Simulation summary

compound & symmetry & theory & frequency of the strongest Raman line in HSE06 [cm⁻¹] & scattering efficiency of the strongest Raman line above 50 cm⁻¹ in HSE06 [10⁻⁹ per cm and steradian] & scattering efficiency of all the Raman lines above 50 cm⁻¹, longitudinal ones aside, in HSE06 [10⁻⁹ per cm and steradian] & share of the strongest Raman line in the spectrum's area, in HSE06 [%] & highest vibration at Γ, without the longitudinal shift, in HSE06 [cm⁻¹] \\
\hline
CaAl$_2$SiS$_6$ & P4/ncc & HSE06 & 407 & 432.9 & 1126.3 & 38 & 595 \\